Formula & Space group & Functional & Result \\
\hline
RbThF5 & P21/c & PBE0 & cell volume V (Z = 4) 472.1 Å³ \\
rhombohedral indium gallium aluminum nitride (InGa₃Al₃N₇) & R3m, no. 160 & GGA-PBEsol & conventional cell volume (hexagonal axes) 484.7 Å³; number of formula units Z 3; volume per atom 11.54 Å³ \\
cubic Ag & Fm-3m, no. 225 & LDA & unit cell volume 64.02 Å³; number of atoms in the cell 4 \\
hexagonal close-packed Zr & - & r²SCAN & conventional cell volume 47.01 Å³; number of atoms in the cell 2; volume per atom 23.51 Å³ \\
tetragonal rubidium cadmium scandium nitride (RbCdScN₂) & P-4m2, no. 115 & GGA-PBE & unit cell volume (Z = 1) 109.2 Å³ \\
trigonal ordered In₀.₅Ga₀.₂₅Al₀.₂₅N & P3m1, no. 156 & r²SCAN & volume of the conventional unit cell (8 atoms) 105.5 Å³ \\
In & Pm-3m & r²SCAN & unit cell volume 28.30 Å³; number of atoms in the cell 1 \\
PtP2 & C2/c & GGA-PBE & unit cell volume (Z = 4) 205.5 Å³ \\
rhombohedral yttrium carbide (YC) & R-3m, no. 166 & GGA-PBEsol & unit-cell volume (hexagonal axes, Z = 6) 189.7 Å³ \\
monoclinic LiBrO₄·H₂O & C2/c, no. 15 & r²SCAN & unit-cell volume (Z = 8) 784.1 Å³ \\
rock-salt HfC & - & HSE & unit cell volume (8 atoms) 99.92 Å³ \\
rhombohedral cesium lithium arsenide (CsLi₂As) & R-3m, no. 166 & GGA-PBEsol & unit cell volume (hexagonal axes, Z = 3) 318.5 Å³; volume per atom 26.54 Å³ \\
UCo2Ni2Pb & Imm2 & MACE-MPA-0 (machine-learned potential) & conventional cell volume (12 atoms) 180.9 Å³ \\
monoclinic lead chloride (PbCl₄) & C2/c, no. 15 & HSE06+D3(BJ) & volume of the unit cell 604.3 Å³; number of atoms in the cell 20 \\
AgCu2ZrSe4 & I-42m & SevenNet-l3i5 (machine-learned potential) & unit-cell volume (Z = 2) 396.5 Å³ \\
triclinic Ca₇La₁₆BeSn₈O₄₈ & P1, no. 1 & HSE & volume of the unit cell (80 atoms) 1134 Å³ \\
monoclinic indium cadmium arsenide (InCdAs₂) & P2/m, no. 10 & HSE03 & conventional cell volume (4 atoms) 98.26 Å³ \\
monoclinic LiSr₆La₂V₃O₁₆ & Cm, no. 8 & r2SCAN+U & volume of the conventional unit cell (56 atoms) 740.9 Å³ \\
tetragonal Lu-Y compound LuY₄ & I4/m, no. 87 & r2SCAN+SOC & cell volume 323.2 Å³; number of atoms in the cell 10 \\
orthorhombic lutetium molybdenum nitride (LuMoN₃) & Ama2, no. 40 & r²SCAN & unit cell volume 280.1 Å³; number of formula units Z 4; volume per atom 14.01 Å³ \\
naquite (FeSi) & - & GGA-PBE & volume of the conventional unit cell (Z = 4) 88.00 Å³ \\
tetragonal Mn-Co-Ga compound Mn₃Co₄Ga & I4/mmm, no. 139 & r²SCAN & conventional cell volume (16 atoms) 182.9 Å³ \\
triclinic Al₂₄VB₇N₃₂ & P1, no. 1 & r²SCAN & unit cell volume 619.5 Å³; number of atoms in the cell 64 \\
wurtzite BP & P6₃mc, no. 186 & PET-OMat-S (machine-learned potential) & volume of the unit cell 47.08 Å³; number of formula units Z 2; volume per atom 11.77 Å³ \\